Calculated properties

## MgSiSb<sub>2</sub> (I-42d)
LDA results
unit-cell volume: 463.9 Å³
number of formula units Z: 4
volume per atom: 28.99 Å³

## TiAl<sub>2</sub>MnO<sub>6</sub> (R3)
PET-OMat-S (machine-learned potential) results
unit-cell volume (hexagonal axes, 30 atoms): 297.7 Å³

## VHf<sub>4</sub>TaC<sub>3</sub> (P3m1)
PBEsol results
unit-cell volume: 131.5 Å³
number of atoms in the cell: 9

## AsSBr (P21/m)
PET-OMAD-S+D3(BJ) (machine-learned potential) results
unit-cell volume: 138.1 Å³
number of formula units Z: 2
volume per atom: 23.02 Å³

## Cu<sub>3</sub>AgSe<sub>2</sub> (C2/m)
PBEsol results
unit-cell volume (24 atoms): 401.6 Å³
volume per atom: 16.73 Å³

## RuCoP (P4/nmm)
r2SCAN+rVV10 results
unit-cell volume: 70.44 Å³
number of formula units Z: 2
volume per atom: 11.74 Å³

## VCr2MgB4 (Pmmm)
SevenNet-l3i5 (machine-learned potential) results
unit-cell volume: 75.24 Å³
number of atoms in the cell: 8
volume per atom: 9.405 Å³

## Cu<sub>4</sub>ZnRh (F-43m)
r²SCAN results
unit-cell volume (Z = 4): 297.4 Å³
volume per atom: 12.39 Å³

## TaPt2S4Se2 (P-3m1)
PBE+D3(BJ) results
unit-cell volume: 171.9 Å³
number of formula units Z: 1

## AcPt2Pb (Imma)
r2SCAN+rVV10 results
unit-cell volume (16 atoms): 397.3 Å³

## NiCoGe (P6<sub>3</sub>/mmc)
r²SCAN results
unit-cell volume (6 atoms): 69.78 Å³

## Be<sub>2</sub>B<sub>2</sub>O<sub>3</sub> (I4<sub>1</sub>/amd)
r²SCAN results
unit-cell volume: 193.8 Å³
number of atoms in the cell: 28

## Sb<sub>4</sub>SiSe<sub>4</sub>S<sub>4</sub> (F-43m)
r2SCAN+U results
unit-cell volume: 1392 Å³
number of formula units Z: 4

## ferroelectric LiNbO3 (R3c)
PBE results
unit-cell volume (hexagonal axes): 326.1 Å³
number of atoms in the cell: 30
volume per atom: 10.87 Å³

## L10 IrNb
PET-OMAD-S (machine-learned potential) results
unit-cell volume (Z = 1): 31.13 Å³
volume per atom: 15.56 Å³

## Hg<sub>2</sub>CdSTe<sub>2</sub> (C222)
r²SCAN results
unit-cell volume: 344.1 Å³
number of formula units Z: 2
volume per atom: 28.68 Å³